We ran r²SCAN+rVV10 shifted to the HSE06 gap on C11H11NO6 (P-1) and found that its RI at 589 nm (vibration direction 30° from b) is 1.49, its RI at 589 nm (vibration direction 52° from a) is 1.80 and its index of refraction at 589 nm for light polarized 30° from the c-axis is 2.02.
When LiAgHfCl6 (P-31c) is calculated with r²SCAN shifted to the HSE06 gap, the refractive index at 589 nm (E ⊥ c) is 1.92 and the nc(589 nm) is 1.93.
In the lab, BaFeSi4O10 (P4/ncc) shows a refractive index of 1.621 (gillespite, at 589 nm, in the basal plane) and a refractive index of 1.619 (gillespite, at 589 nm, along c). We ran r²SCAN+U shifted to the HSE06 gap on BaFeSi4O10 (P4/ncc) and found that its refractive index at 589 nm (E ⊥ c) is 1.63 and its nc(589 nm) is 1.65.
When GePO3F (P2_1/c) is calculated with r²SCAN+rVV10 shifted to the HSE06 gap, the index of refraction at 589 nm for light polarized 20° from the c-axis is 1.69, the n (E ∥ b, λ = 589 nm) is 1.71 and the RI at 589 nm (vibration direction 31° from a) is 1.74.